Crystal	Symmetry	Theory	Result	measured
SrSO4	I41/amd	hybrid DFT (HSE06)	calculated smallest valence-to-conduction band separation at the same k-point 7.59 eV; mass density 3.58 g/cm3; energy above the lowest-energy combination of other phases 39 meV per atom	SrSO4 (celestine, Pnma): density 3.98 g/cm³
CsSc(SO4)2	#164	hybrid DFT (HSE06)	calculated smallest valence-to-conduction band separation at the same k-point 6.25 eV	-
Mg2MnO3	#139	DFT (r2SCAN)	calculated smallest valence-to-conduction band separation at the same k-point 2.59 eV	-
SrZn(CN2)2	Cmcm	hybrid DFT (HSE06)	calculated smallest valence-to-conduction band separation at the same k-point 4.42 eV	-
ZnAlSbBr2	#20	HSE06+D3	calculated smallest valence-to-conduction band separation at the same k-point 2.05 eV; mass density 4.31 g/cm3	-
MgBe2Br6	#25	hybrid DFT (HSE06)	calculated smallest valence-to-conduction band separation at the same k-point 5.20 eV	-
orthorhombic cesium molybdate	-	hybrid DFT (HSE06)	calculated smallest valence-to-conduction band separation at the same k-point 6.18 eV	-
Cs5GdTe4	#59	DFT-PBE	calculated smallest valence-to-conduction band separation at the same k-point 1.39 eV	-
GdCmO3	#164	hybrid DFT (HSE06)	calculated smallest valence-to-conduction band separation at the same k-point 4.85 eV	-
Sr2MnPoO6	#14	r2SCAN+U	calculated smallest valence-to-conduction band separation at the same k-point 0.66 eV	-
Rb2PtO	#123	hybrid DFT (HSE06)	calculated smallest valence-to-conduction band separation at the same k-point 1.28 eV; mass density 4.94 g/cm3	-
Sr(SeCN)2	#15	hybrid DFT (HSE06)	calculated smallest valence-to-conduction band separation at the same k-point 4.46 eV	-